DFT results

r2SCAN+U gives Fe10OF19 [#38] an effective density of valence states at 300 K of 6.2e+20 per cm³, a distance to the next valence band of its spin of 0.17 eV and a distance to the valence top of the other spin of 0.18 eV.
r2SCAN+U gives SnVF4 [Cmmm] an effective density of valence states at 300 K of 4.1e+20 per cm³, a distance to the next valence band of its spin of 0.17 eV and a distance to the valence top of the other spin of 1.84 eV.
r2SCAN gives Fr2AgF4 [#64] an effective density of valence states at 300 K of 5.9e+19 per cm³, a distance to the next valence band of its spin of 0.18 eV and a distance to the valence top of the other spin of 0.53 eV.
r2SCAN predicts that RbHgPd2F8 [#2] has an effective density of valence states at 300 K of 2.8e+20 per cm³, a distance to the next valence band of its spin of 0.32 eV and a distance to the valence top of the other spin of 0.50 eV.
r2SCAN gives LiAgPd2F6 [#146] an effective density of valence states at 300 K of 3e+21 per cm³, a distance to the next valence band of its spin of 0.00 eV and a distance to the valence top of the other spin of 0.06 eV.
r2SCAN+U+rVV10 predicts that NaTl2TiBr6 [P-1] has an effective density of valence states at 300 K of 1.8e+20 per cm³, a distance to the next valence band of its spin of 0.86 eV and a distance to the valence top of the other spin of 0.90 eV.
r2SCAN predicts that NaSr2CmTi4O12 [P-42m] has an effective density of valence states at 300 K of 1.8e+20 per cm³, a distance to the next valence band of its spin of 0.00 eV and a distance to the valence top of the other spin of 0.08 eV.
r2SCAN predicts that Cu2(HF)2(HF2)F2 [C2/c] has an effective density of valence states at 300 K of 1.1e+21 per cm³, a distance to the next valence band of its spin of 0.00 eV and a distance to the valence top of the other spin of 1.23 eV.
r2SCAN+U predicts that NaCeCu2Cl8 [#2] has an effective density of valence states at 300 K of 3e+20 per cm³, a distance to the next valence band of its spin of 0.18 eV and a distance to the valence top of the other spin of 0.50 eV.
r2SCAN+rVV10 predicts that C22H24CuN4O4 [P-1] has an effective density of valence states at 300 K of 7.3e+20 per cm³, a distance to the next valence band of its spin of 0.54 eV and a distance to the valence top of the other spin of 0.48 eV.
r2SCAN+U gives Na2UMoO6 [P21/c] an effective density of valence states at 300 K of 7.2e+19 per cm³, a distance to the next valence band of its spin of 0.00 eV and a distance to the valence top of the other spin of 2.03 eV.
r2SCAN+U gives LiMn2Cr3O8 [#160] an effective density of valence states at 300 K of 2.1e+20 per cm³, a distance to the next valence band of its spin of 0.12 eV and a distance to the valence top of the other spin of 0.28 eV.
r2SCAN predicts that Mg2CrV3S8 [#166] has an effective density of valence states at 300 K of 3e+20 per cm³, a distance to the next valence band of its spin of 0.10 eV and a distance to the valence top of the other spin of 0.78 eV.
r2SCAN+U predicts that RbBiCoF6 [#143] has an effective density of valence states at 300 K of 7.4e+20 per cm³, a distance to the next valence band of its spin of 0.04 eV and a distance to the valence top of the other spin of 0.83 eV.
r2SCAN gives CeCr4S8 [R-3m] an effective density of valence states at 300 K of 5.9e+20 per cm³, a distance to the next valence band of its spin of 0.00 eV and a distance to the valence top of the other spin of 0.25 eV.
r2SCAN+U gives YCrTaO6 [#163] an effective density of valence states at 300 K of 9.4e+20 per cm³, a distance to the next valence band of its spin of 0.00 eV and a distance to the valence top of the other spin of 0.84 eV.